1. Nb3TaVN5 in Cm: r²SCAN unit-cell volume 208.7 Å³, number of formula units Z 2
2. ZrTiNbGa in Cmm2: PBEsol unit-cell volume 140.5 Å³, number of atoms in the cell 8
3. Ta2Pd in P4/nmm: r²SCAN unit-cell volume (6 atoms) 101.5 Å³
4. Hg3V2O6 in P21/c: r²SCAN unit-cell volume (22 atoms) 373.8 Å³
5. Zn3O2(CO3) in P21: r²SCAN+rVV10 unit-cell volume 735.1 Å³, number of atoms in the cell 72, volume per atom 10.21 Å³
6. MoPd2 in I4/mmm: r²SCAN+SOC unit-cell volume 89.58 Å³, number of formula units Z 2
7. TaNb2MoAs8 in Pm: PET-OMat-S (machine-learned potential) unit-cell volume (Z = 1) 218.0 Å³, volume per atom 18.17 Å³
8. ZnIn2Te4 in P2/m: r²SCAN+rVV10 unit-cell volume (Z = 2) 458.6 Å³
9. Cs2SnGeI6 in P4/mmm: PET-MAD-S 1.6 (machine-learned potential) unit-cell volume 451.1 Å³, number of formula units Z 1
10. Zr3N in R-3c: r²SCAN unit-cell volume (hexagonal axes, 24 atoms) 438.0 Å³, volume per atom 18.25 Å³
11. 9R Li: PBEsol unit-cell volume (hexagonal axes, 9 atoms) 180.6 Å³
12. cubic GeTe in Fm-3m: PBEsol unit-cell volume 205.8 Å³, number of formula units Z 4
13. Mo4Cu3 in Fmmm: HISS (remark: doubtful: it relaxed to a cell whose proportions differ from the given one's by over 8%) unit-cell volume (28 atoms) 389.0 Å³, volume per atom 13.89 Å³
14. Co in Im-3m: PBEsol unit-cell volume (2 atoms) 21.07 Å³
15. Na8Pd4TeS7 in P1: rev-vdW-DF2 unit-cell volume (20 atoms) 416.0 Å³
16. CoFe3 in R-3m: MEAM (force field) unit-cell volume (hexagonal axes) 138.7 Å³, number of formula units Z 3, volume per atom 11.56 Å³
17. La5Ge3 in P63/mcm: revPBE+D3 unit-cell volume (16 atoms) 464.3 Å³
18. CdZrMo2S6 in P63/mcm: r²SCAN unit-cell volume (Z = 2) 384.4 Å³, volume per atom 19.22 Å³
19. Rb2MgI3Cl in Immm: r²SCAN+D3(BJ) unit-cell volume 530.1 Å³, number of atoms in the cell 14, volume per atom 37.87 Å³
20. Mn4Fe2SnSi in P-4m2: r²SCAN unit-cell volume 111.0 Å³, number of formula units Z 1
21. IrHgS4 in P2/m: PBEsol unit-cell volume (Z = 1) 113.5 Å³, volume per atom 18.92 Å³
22. MoAg in P4/nmm: AM05 unit-cell volume 65.02 Å³, number of atoms in the cell 4
23. Ca2In6Ga in Cmmm: r²SCAN unit-cell volume 469.1 Å³, number of formula units Z 2
24. Cu3GeS4 in Pmn21: MACE-MPA-0 (machine-learned potential) unit-cell volume 296.1 Å³, number of formula units Z 2